First-principles data

When Bi2P4O13 (space group C2/c) is calculated with r²SCAN, the E_hull is 0.0 meV atom⁻¹, the crystal binding energy relative to isolated atoms is 5.05 eV per atom, the density ρ is 4.70 g/cc and the E_form (SOC) is -2.092 eV per atom. We ran r2SCAN+rVV10 on C11H10ClNO2S (space group P-1) and found that its E_hull is 278 meV atom⁻¹, its crystal binding energy relative to isolated atoms is 4.89 eV per atom and its density ρ is 1.53 g/cc. When Rb2KInBr4 (space group P2/m) is calculated with r2SCAN+rVV10, the E_hull is 31 meV atom⁻¹, the crystal binding energy relative to isolated atoms is 3.04 eV per atom and the density ρ is 3.56 g/cc. When Rb2GaNpS5 (space group Cmc21) is calculated with r2SCAN+rVV10, the E_hull is 154 meV atom⁻¹, the crystal binding energy relative to isolated atoms is 4.09 eV per atom, the density ρ is 4.15 g/cc and the E_form (SOC) is -1.315 eV per atom. When C8H16CuIN2 (space group C2221) is calculated with r2SCAN+rVV10, the E_hull is 111 meV atom⁻¹, the crystal binding energy relative to isolated atoms is 4.23 eV per atom, the density ρ is 2.01 g/cc and the E_form (SOC) is -0.150 eV per atom. We ran r²SCAN on BaMo3O10 (space group P21/c) and found that its E_hull is 6 meV atom⁻¹, its crystal binding energy relative to isolated atoms is 5.74 eV per atom and its density ρ is 5.00 g/cc. We ran r²SCAN on RbF (space group Pm-3m) and found that its E_hull is 52 meV atom⁻¹, its crystal binding energy relative to isolated atoms is 3.63 eV per atom and its density ρ is 4.51 g/cc. In the lab, RbF (Fm-3m) shows a cohesive energy of 171 kcal/mol, or 3.71 eV per atom. In the lab, RbF (rock-salt, Fm-3m) shows a density of 3.74 g/cm³. When K4Y3ScTe8 (space group R-3m) is calculated with r2SCAN+rVV10, the E_hull is 6 meV atom⁻¹, the crystal binding energy relative to isolated atoms is 4.18 eV per atom, the density ρ is 4.51 g/cc and the E_form (SOC) is -1.607 eV per atom. When Ce2Te7O17Br2 (space group P2/c) is calculated with r²SCAN, the E_hull is 0.0 meV atom⁻¹, the crystal binding energy relative to isolated atoms is 4.27 eV per atom, the density ρ is 5.25 g/cc and the E_form (SOC) is -1.583 eV per atom. We ran r2SCAN+rVV10 on NaLiGe2Cl6 (space group R3) and found that its E_hull is 30 meV atom⁻¹, its crystal binding energy relative to isolated atoms is 3.28 eV per atom and its density ρ is 2.46 g/cc. We ran r2SCAN+rVV10 on Cs2CuBr7 (space group I4/mmm) and found that its E_hull is 11 meV atom⁻¹, its crystal binding energy relative to isolated atoms is 2.60 eV per atom and its density ρ is 4.37 g/cc. When TlGaOS (space group Pca21) is calculated with r2SCAN+rVV10, the E_hull is 39 meV atom⁻¹, the crystal binding energy relative to isolated atoms is 4.04 eV per atom, the density ρ is 6.45 g/cc and the E_form (SOC) is -1.186 eV per atom.